DFT results

crystal  space group  theory  remark  net moment per formula unit [μB]
MoCoPt2  P4/mmm  v2-sregTM  -  2.18
Ca3In2As4  Pnnm  r2SCAN+rVV10  -  0.00
EuMg5Bi2Sb2  P-3m1  r2SCAN+rVV10  -  7.0
SrCaCl4F16  P422  r2SCAN+rVV10  -  0.00
ZrNiGe2  P4/nmm  r2SCAN  the magnetic order is undecided  0.6
Sr3PbO4  R3m  HSEsol  -  0.00
silylsodium  Pnma  r2SCAN  -  0.00
Mn2FeIn  F-43m  LDA  not the ground state  8.08
Mg3NiO4  Pm-3m  PBEsol  -  0.00
VOs2  P-6  r2SCAN  -  0.00
Ca5V3O12(O2)  P6_3/m  r2SCAN  -  1.00
NaOsO3  Pnma  vdW-DF3-opt2  in its own antiferromagnetic order  0.00
Ti2OF5  Imm2  BEEF-vdW  -  1.00
Li3MgSn4  Im-3m  r2SCAN  -  0.00
Ba4TiAs4  P-43n  HSEsol  -  0.00
weberite-type calcium pyroantimonate  -  HSE06  -  0.00
Cs2FeCrF8  P-62m  r2SCAN+rVV10  the magnetic order is undecided  0.67
YMn2Si2  Fmmm  PBEsol  another spin order may be lower  3.35
KLi6IrO6  R-3m  r2SCAN  -  0.00
LuAl(BO3)2  R-3  r2SCAN  -  0.00
Bi2Sn3Te6  C2/m  r2SCAN+rVV10  -  0.00
KNaFeF5  C2/m  r2SCAN  -  0.00
LiAu2Si  Pnma  r2SCAN  -  0.00
D03 Fe3Ga  -  WC  -  5.93